DFT results

Crystal; Space group; Theory; Result
PtInGe; F-43m, #216; r²SCAN+rVV10; "unit cell volume 238.8 Å³; number of formula units Z 4; volume per atom 19.90 Å³"
Nb2Ni3RhZn2; Pn-3m, #224; r2SCAN meta-GGA; unit cell volume (16 atoms) 215.4 Å³
WMoN; P2/m; r²SCAN+SOC; unit cell volume (6 atoms) 72.01 Å³
VMo3S7; R3, #146; r2SCAN meta-GGA; unit cell volume (hexagonal axes, 66 atoms) 1206 Å³
calcite-type CdCO3; -; PBEsol+D3(BJ)-ATM; unit cell volume (hexagonal axes, Z = 6) 338.3 Å³
zinc-blende AlAs; -; PET-OMat-S+D3(BJ) (machine-learned potential); unit cell volume (8 atoms) 182.3 Å³
FeCoNi2Ge2; P-3m1, #164; r2SCAN meta-GGA; unit cell volume (6 atoms) 71.22 Å³
TbRhIn; P-62m, #189; r2SCAN meta-GGA; unit cell volume (9 atoms) 190.3 Å³
Sr4As3; Pbam, #55; r²SCAN+rVV10; "unit cell volume 1699 Å³; number of formula units Z 8"
LiWO3(OH)·H2O; P21, #4; r²SCAN+rVV10; "unit cell volume 186.4 Å³; number of formula units Z 2; volume per atom 9.320 Å³"
LaCuI; P-3m1, #164; r²SCAN+rVV10; "unit cell volume 182.8 Å³; number of formula units Z 2"
C4Cl3CoO4Pb; R3; r²SCAN+D3(BJ); unit cell volume (hexagonal axes, Z = 3) 785.1 Å³